bixbyite In2O3 [Ia-3] by HSE06 → unit-cell volume (80 atoms) 1042 Å³
TiGa2Al2 [I4/mmm] by r²SCAN → unit-cell volume (20 atoms) 322.6 Å³, volume per atom 16.13 Å³